KTbGeS4 (space group P21, no. 4), for T = 600 K by r2SCAN+rVV10 → median free path (heat carriers) 8.8 nm, median speed (heat carriers) 2.1 km/s, median lifetime (heat carriers) 3.9 ps
SrY2S4 (space group Pnma, no. 62) by r2SCAN → bulk modulus 64 GPa
La4Ga3 (space group R-3m) by r2SCAN → permittivity at 633 nm (ε1) -3.4, permittivity at 633 nm (ε2) 20
La2NI3 (space group C2/m), at 300 K by r2SCAN+rVV10 → median speed (heat carriers along the best direction) 1.3 km/s, median lifetime (heat carriers along the best direction) 9.0 ps